When Ta2Pt3Se8 (space group Pbam) is calculated with r2SCAN, the electron effective mass m* is 0.59 m_e.
When monoclinic Na3TiV3O8 (space group C2/m, no. 12) is calculated with r2SCAN+U, the electron effective mass m* is 2.60 m_e.
When Zn2VO4(OH) (space group Pnma) is calculated with r2SCAN, the electron effective mass m* is 5.40 m_e.
We ran r2SCAN+rVV10 on triclinic HoPSe2S2 (space group P-1, no. 2) and found that its electron effective mass m* is 0.93 m_e.
We ran optB88-vdW on Ba4CaSe5 (space group R-3m) and found that its electron effective mass m* is 0.38 m_e.
We ran r2SCAN+rVV10 on monoclinic Rb2CePmS4 (space group P2/m, no. 10) and found that its electron effective mass m* is 0.76 m_e.
When tetragonal KAuTe2 (space group P4/mbm, no. 127) is calculated with r2SCAN+rVV10, the electron effective mass m* is 0.61 m_e.
We ran r2SCAN on orthorhombic MgBe3Se3Te (space group Pmm2, no. 25) and found that its electron effective mass m* is 0.36 m_e.
We ran PBEsol+D3(BJ) on cubic CsRbNaAlH6 (space group F-43m, no. 216) and found that its electron effective mass m* is 0.38 m_e.
When TlHoGeCl6 (space group P312) is calculated with r2SCAN+rVV10, the electron effective mass m* is 1.60 m_e.
When RbIn2MoF8 (space group C2/m) is calculated with r2SCAN+U, the electron effective mass m* is 0.97 m_e.
When hexagonal RbInAsH (space group P63mc, no. 186) is calculated with PBEsol, the electron effective mass m* is 0.07 m_e.